Computed values

InIr₂B₂ in I4/mmm, #139; DFT-r2SCAN; volume per atom 13 Å^3/atom
alpha-Al2O3 in R-3c, La on Al's site next to Si on Al's site; DFT-HSE06; (3+/2+) defect level above the top of the valence band 0.07 eV; (3+/2+) defect level below the bottom of the conduction band 8.04 eV; (2+/+) defect level above the top of the valence band 0.47 eV; (2+/+) defect level below the bottom of the conduction band 7.64 eV; (+/-) defect level above the top of the valence band 6.91 eV; (+/-) defect level below the bottom of the conduction band 1.20 eV